Calculated properties

With r2SCAN, we obtain for the (001) surface of Ni4FeS4 (space group I-42m) (ending in 1.5 Ni (out of 2 Ni) over 2 S) an electron work function of 4.54 eV.

Calculations on Ti$_{0.75}$Al$_{0.25}$ glass with r2SCAN (remark: a learned potential made the glass; some cells are partly ordered) yield a dens. of 4.19 g/cm³.

Calculations on Ba3InSb3 (space group Cmce) with r²SCAN+rVV10 yield an energy above hull (E$_{hull}$) of 0.0 meV per atom, a cohesive energy (E$_{coh}$) of 3.65 eV per atom, a mass per unit volume of 5.28 g/cm³ and a formation energy per atom including spin-orbit coupling of -1.121 eV per atom.

With r²SCAN+rVV10 with HSE06 band edges, we obtain for a Mg-for-Ga substitution in In$_2$GaF$_5$ (space group C2/c) (remark: further charges may be stable) an unpaired-spin count for q = 0 of 1 and an unpaired-spin count for q = -1 of 0.00.

Calculations on the (110) surface of SrO2 (space group Immm) (9.1 Å film) with HSE06 yield a calculated minimum direct band gap of 4.372 eV.

With r2SCAN, we obtain for HfS3 (space group P21/m) a one-dimensional root-mean-square displacement of sulfur at 0 K of 5.1 pm, a one-dimensional root-mean-square displacement of sulfur at 300 K of 9.4 pm, a one-dimensional root-mean-square displacement of hafnium at 0 K of 3.1 pm and a one-dimensional root-mean-square displacement of hafnium at 300 K of 7.7 pm.

With r2SCAN, we obtain for ZnAl$_2$GeN$_4$ (space group I$\bar{4}$2m) a c$_v$ at 298 K of 0.523 J/(g K).

With r2SCAN, we obtain for Ba$_3$ZnRu$_2$O$_9$ (space group P$\bar{3}$m1) an elastic stiffness constant C$_{11}$ of 263 GPa, an elastic stiffness constant C$_{12}$ of 102 GPa, an elastic stiffness constant C$_{13}$ of 87.4 GPa, an elastic stiffness constant C$_{33}$ of 275 GPa, an elastic stiffness constant C$_{44}$ of 63.2 GPa and an elastic stiffness constant C$_{14}$ of 19.7 GPa.

With r²SCAN+rVV10, we obtain for Co(C4H6N8)(N3)2 (space group P-1) an average spin moment per Co atom including induced moments of 3 Bohr magnetons.

With r²SCAN+rVV10, we obtain for telluronevskite (Bi$_3$TeSe$_2$) a calculated band gap in the presence of spin-orbit coupling of 0.00 eV.

Calculations on Fe$_2$Co$_3$Pt (space group P4mm) with EAM (force field) (remark: doubtful: it relaxed to a cell whose proportions differ from the given one's by over 8%) yield a C$_{44}$ of 128.6 GPa, a Voigt-Reuss-Hill Poisson ratio ν$_{VRH}$ of 0.347, a polycrystalline longitudinal sound velocity of 5.231 km/s, a polycrystalline shear wave velocity of 2.531 km/s and a Θ$_D$ (elastic) of 375.4 K.

Calculations on a neutral La-on-Sr antisite in Sr$_2$Ca$_3$LaTe$_6$ (space group C2/m) (36 atoms per supercell) with r2SCAN yield an average outward breathing displacement of the defect's nearest neighbours of -0.027 angstrom and a largest displacement of a host atom of 0.079 angstrom.

With r2SCAN, we obtain for Mg$_2$Hg$_2$SSe$_3$ (space group P3m1) (ε$_{biax}$ = -1% in the (10$\bar{1}$0) plane) a lowest zone-centre optic mode frequency (negative when imaginary) of 16.75 1/cm.

Calculations on Ba$_2$BiCmO$_6$ (space group P2$_1$/c) (at 300 kelvin) with r2SCAN yield a median heat-carrier MFP of 4.6 nm, a median phonon group velocity (heat-carrying modes) of 1.8 km/s and a median relaxation time of heat-carrying phonons of 2.7 ps.

Calculations on Hf$_3$Al$_2$B$_4$ (space group R32) (-1.6% [1$\bar{1}$00] uniaxial strain) with BEEF-vdW yield an average DOS within approximately ±0.2 eV of the Fermi level of 0.134 states/eV per atom, a strain energy of 2.861 meV per atom and a σ (uniaxial, tension positive) of -4.633 GPa.

With r2SCAN, we obtain for MgZr2Ga9 (space group P4/mmm) a V$_{zz}$ at the Mg nucleus of 0.53 ×10²¹ V/m², a quadrupole asymmetry parameter for magnesium of 0.00, a magnitude of C$_Q$(Mg) of 2.54 MHz, a highest NQR transition frequency for Mg of 0.763 MHz, a V$_{zz}$ at the Zr nucleus of 0.20 ×10²¹ V/m² and a quadrupole asymmetry parameter for zirconium of 0.00.

With HSE06+SOC, we obtain for holes in HfZr$_2$Ni$_3$PdAs$_4$ (space group Pm) a (PF/τ)_max (300 K) of 0.65 ×10¹⁰ W/(m K² s), a (PF/τ)_max (600 K) of 1.5 ×10¹⁰ W/(m K² s) and a (PF/τ)_max (900 K) of 1.5 ×10¹⁰ W/(m K² s).

With r2SCAN, we obtain for a dilute Pd solute in Co$_7$PdSi$_{16}$ (space group Fm$\bar{3}$m) a dopant heat of solution ΔH$_{sol}$ of -0.73 eV, an E$_{sol}$(dopant) at the solubility limit of 0.30 eV and a ΔV per solute atom of 8.3 Å³.

Calculations on CuPtO4 (space group P21/c) with r²SCAN+U yield a total magnetic moment per atom of 0.49 μB per atom.

Calculations on TlSnBr$_2$F (space group P2$_1$/m) with r²SCAN+rVV10 yield an electron affinity E$_{EA}$ of the free-standing monolayer of 2.86 eV, a layer thickness d (between outermost atomic centres) of 6.08 angstrom, a center-to-center distance between adjacent layers in the bulk of 7.91 angstrom and a minimum interlayer atom–atom distance of 3.68 angstrom.

With r²SCAN+SOC, we obtain for holes in Sb4Te3 (space group R-3m) (remark: The undoped crystal's own electrons and holes change the coefficient by 10 μV/K or more up to 10²⁰ per cm³ at 300 K, up to 10²⁰ at 600 K and up to 10²⁰ at 900 K, and the second set's often at heavier doping and lower temperature too. Those values, of which some even have their sign reversed, hang on the overlap, and on giving electrons and holes the same relaxation time. r2SCAN can close a real gap. HSE06 gives these bands no gap) a thermopower at 600 K for a doping level of 1e+20 cm⁻³ of 62 uV/K.

With r²SCAN+rVV10, we obtain for Ca$_2$SbBr (space group C2/c) an average partial charge on calcium by Bader partitioning of 1.45 e, an average partial charge on antimony by Bader partitioning of -2.00 e and an average partial charge on bromine by Bader partitioning of -0.91 e.

With PBEsol, we obtain for Pt$_2$PdGa (space group Fmmm) an incompressibility of 223 GPa.

Calculations on Sr$_2$Ag$_2$Zn (space group C2/m) with r2SCAN yield a mean Sr Bader volume of 22.2 Å³, a mean Ag Bader volume of 34.6 Å³ and a mean Zn Bader volume of 23.9 Å³.